Calculated properties

compound; space group; functional; remark; result; observed
gamma′-V2O5; Pnma; r²SCAN; -; "high-frequency dielectric constant 5.00; ionic contribution to the dielectric constant 15.9; refractive index 2.24; n_max − n_min 0.465; sub-gap reflectivity R 0.146; optical polarizability 13.2 Å³ per formula unit"; V2O5 (Pmmn): electronic permittivity 4, refractive index 2.42
Sr2FeAsO6; Fm-3m; r²SCAN+U and HSE06; -; "high-frequency dielectric constant 4.53; ionic contribution to the dielectric constant 23.9; refractive index 2.13; n_max − n_min 0.000; sub-gap reflectivity R 0.130; optical polarizability 14.7 Å³ per formula unit"; -
Ni(VO)2(PO4)2·4H2O; I4/m; r²SCAN+U and HSE06; -; "high-frequency dielectric constant 2.82; ionic contribution to the dielectric constant 2.98; refractive index 1.68; n_max − n_min 0.004; sub-gap reflectivity R 0.064; optical polarizability 23.3 Å³ per formula unit"; -
InTaO4; Cmmm; r²SCAN; has imaginary modes; "high-frequency dielectric constant 4.58; refractive index 2.14; n_max − n_min 0.308; sub-gap reflectivity R 0.132; optical polarizability 9.63 Å³ per formula unit; highest longitudinal-optic (LO) polar mode frequency 813 cm-1"; -
RbY(SeO3)2; Pnma; r²SCAN; -; "high-frequency dielectric constant 2.93; ionic contribution to the dielectric constant 5.02; refractive index 1.71; n_max − n_min 0.106; sub-gap reflectivity R 0.069; optical polarizability 16.5 Å³ per formula unit"; -
FeTe6O13; R-3; HSE06, on the structure from r²SCAN+U; -; high-frequency dielectric constant 4.65; -
GeSiAs2; Cm; r²SCAN; -; "high-frequency dielectric constant 5.33; min. optical phonon freq. (Γ point) 12 cm-1; max. Gamma-point phonon frequency (incl. LO/TO splitting) 514 cm-1; highest principal value of the static permittivity tensor ε(0) 7.2"; -
Rb2CO3 (dirubidium carbonate); P2_1/c; r²SCAN; -; "high-frequency dielectric constant 2.34; ionic contribution to the dielectric constant 4.05; refractive index 1.53; n_max − n_min 0.103; sub-gap reflectivity R 0.044; optical polarizability 7.95 Å³ per formula unit"; -